Calculated properties

1. CuMgIn$_2$Te$_4$ [I$\bar{4}$2m]: r2SCAN+rVV10 absorption cross section per particle volume (C$_{abs}$/V) for a small sphere immersed in water, 400 to 700 nm 8.1 μm²/μm³, absorption cross section per particle volume (C$_{abs}$/V) for a small sphere immersed in water, 700 to 1350 nm 4.3 μm²/μm³
2. Mg$_2$Rh$_4$Pt$_2$B [I4/mmm]: r²SCAN absorption cross section per particle volume (C$_{abs}$/V) for a small sphere immersed in water, 400 to 700 nm 17 μm²/μm³, absorption cross section per particle volume (C$_{abs}$/V) for a small sphere immersed in water, 700 to 1350 nm 3.7 μm²/μm³
3. SrIn$_2$Sn [P2$_1$/m]: r²SCAN absorption cross section per particle volume (C$_{abs}$/V) for a small sphere immersed in water, 400 to 700 nm 13 μm²/μm³, absorption cross section per particle volume (C$_{abs}$/V) for a small sphere immersed in water, 700 to 1350 nm 4.6 μm²/μm³
4. Sc$_3$Rh$_4$Ga [R$\bar{3}$m]: r²SCAN absorption cross section per particle volume (C$_{abs}$/V) for a small sphere immersed in water, 400 to 700 nm 19 μm²/μm³, absorption cross section per particle volume (C$_{abs}$/V) for a small sphere immersed in water, 700 to 1350 nm 5.9 μm²/μm³
5. GdCd2 [P6/mmm]: r²SCAN absorption cross section per particle volume (C$_{abs}$/V) for a small sphere immersed in water, 400 to 700 nm 22 μm²/μm³, absorption cross section per particle volume (C$_{abs}$/V) for a small sphere immersed in water, 700 to 1350 nm 5.5 μm²/μm³
6. dicopper tin trisulfide [Cmc2$_1$]: r²SCAN absorption cross section per particle volume (C$_{abs}$/V) for a small sphere immersed in water, 400 to 700 nm 10 μm²/μm³, absorption cross section per particle volume (C$_{abs}$/V) for a small sphere immersed in water, 700 to 1350 nm 3.7 μm²/μm³
7. HfTi2InB [P4/mmm]: r²SCAN absorption cross section per particle volume (C$_{abs}$/V) for a small sphere immersed in water, 400 to 700 nm 10 μm²/μm³, absorption cross section per particle volume (C$_{abs}$/V) for a small sphere immersed in water, 700 to 1350 nm 3.4 μm²/μm³
8. Ca$_2$Pt$_4$GaAl$_3$ [P$\bar{4}$m2]: r²SCAN absorption cross section per particle volume (C$_{abs}$/V) for a small sphere immersed in water, 400 to 700 nm 28 μm²/μm³, absorption cross section per particle volume (C$_{abs}$/V) for a small sphere immersed in water, 700 to 1350 nm 4.1 μm²/μm³
9. Ba$_3$In$_2$ [C2/c]: r²SCAN absorption cross section per particle volume (C$_{abs}$/V) for a small sphere immersed in water, 400 to 700 nm 26 μm²/μm³, absorption cross section per particle volume (C$_{abs}$/V) for a small sphere immersed in water, 700 to 1350 nm 7.4 μm²/μm³
10. La$_3$Ni$_2$Rh$_2$As$_4$ [P$\bar{3}$m1]: r²SCAN absorption cross section per particle volume (C$_{abs}$/V) for a small sphere immersed in water, 400 to 700 nm 18 μm²/μm³, absorption cross section per particle volume (C$_{abs}$/V) for a small sphere immersed in water, 700 to 1350 nm 7.5 μm²/μm³
11. Zr$_2$Pt$_9$Ag [P4/mmm]: r²SCAN absorption cross section per particle volume (C$_{abs}$/V) for a small sphere immersed in water, 400 to 700 nm 10 μm²/μm³, absorption cross section per particle volume (C$_{abs}$/V) for a small sphere immersed in water, 700 to 1350 nm 3.8 μm²/μm³
12. Sc$_2$Rh$_5$AgB$_2$ [P4/mbm]: r²SCAN absorption cross section per particle volume (C$_{abs}$/V) for a small sphere immersed in water, 400 to 700 nm 14 μm²/μm³, absorption cross section per particle volume (C$_{abs}$/V) for a small sphere immersed in water, 700 to 1350 nm 4.0 μm²/μm³
13. CaScAu4 [P4/mmm]: r²SCAN absorption cross section per particle volume (C$_{abs}$/V) for a small sphere immersed in water, 400 to 700 nm 20 μm²/μm³, absorption cross section per particle volume (C$_{abs}$/V) for a small sphere immersed in water, 700 to 1350 nm 6.9 μm²/μm³
14. La2RuRh3Si4 [P-4m2]: r²SCAN absorption cross section per particle volume (C$_{abs}$/V) for a small sphere immersed in water, 400 to 700 nm 18 μm²/μm³, absorption cross section per particle volume (C$_{abs}$/V) for a small sphere immersed in water, 700 to 1350 nm 7.0 μm²/μm³
15. RhPt$_3$Al$_4$ [R3]: r²SCAN absorption cross section per particle volume (C$_{abs}$/V) for a small sphere immersed in water, 400 to 700 nm 16 μm²/μm³, absorption cross section per particle volume (C$_{abs}$/V) for a small sphere immersed in water, 700 to 1350 nm 6.1 μm²/μm³
16. La$_4$CuN [Pmmn]: r²SCAN absorption cross section per particle volume (C$_{abs}$/V) for a small sphere immersed in water, 400 to 700 nm 28 μm²/μm³, absorption cross section per particle volume (C$_{abs}$/V) for a small sphere immersed in water, 700 to 1350 nm 7.3 μm²/μm³
17. CaNiO3 [R-3c]: r2SCAN+U absorption cross section per particle volume (C$_{abs}$/V) for a small sphere immersed in water, 400 to 700 nm 29 μm²/μm³, absorption cross section per particle volume (C$_{abs}$/V) for a small sphere immersed in water, 700 to 1350 nm 10 μm²/μm³
18. VRuRh$_2$ [P4/mmm]: r²SCAN absorption cross section per particle volume (C$_{abs}$/V) for a small sphere immersed in water, 400 to 700 nm 5.5 μm²/μm³, absorption cross section per particle volume (C$_{abs}$/V) for a small sphere immersed in water, 700 to 1350 nm 2.2 μm²/μm³
19. Fe$_2$PdPt [Cmmm]: r²SCAN absorption cross section per particle volume (C$_{abs}$/V) for a small sphere immersed in water, 400 to 700 nm 14 μm²/μm³, absorption cross section per particle volume (C$_{abs}$/V) for a small sphere immersed in water, 700 to 1350 nm 5.4 μm²/μm³
20. Sr$_2$Ag$_3$Ge [Pmm2]: r²SCAN absorption cross section per particle volume (C$_{abs}$/V) for a small sphere immersed in water, 400 to 700 nm 25 μm²/μm³, absorption cross section per particle volume (C$_{abs}$/V) for a small sphere immersed in water, 700 to 1350 nm 12 μm²/μm³
21. Ca$_2$Pt$_7$GaP$_3$ [I$\bar{4}$m2]: r²SCAN absorption cross section per particle volume (C$_{abs}$/V) for a small sphere immersed in water, 400 to 700 nm 17 μm²/μm³, absorption cross section per particle volume (C$_{abs}$/V) for a small sphere immersed in water, 700 to 1350 nm 3.9 μm²/μm³
22. Zn$_8$GaAl$_6$ [P$\bar{3}$]: r²SCAN absorption cross section per particle volume (C$_{abs}$/V) for a small sphere immersed in water, 400 to 700 nm 3.8 μm²/μm³, absorption cross section per particle volume (C$_{abs}$/V) for a small sphere immersed in water, 700 to 1350 nm 1.0 μm²/μm³
23. SrAg$_2$GeTe$_4$ [I222]: r2SCAN+rVV10 absorption cross section per particle volume (C$_{abs}$/V) for a small sphere immersed in water, 400 to 700 nm 8.6 μm²/μm³, absorption cross section per particle volume (C$_{abs}$/V) for a small sphere immersed in water, 700 to 1350 nm 1.4 μm²/μm³
24. W3Al [Cmmm]: r²SCAN absorption cross section per particle volume (C$_{abs}$/V) for a small sphere immersed in water, 400 to 700 nm 9.8 μm²/μm³, absorption cross section per particle volume (C$_{abs}$/V) for a small sphere immersed in water, 700 to 1350 nm 4.7 μm²/μm³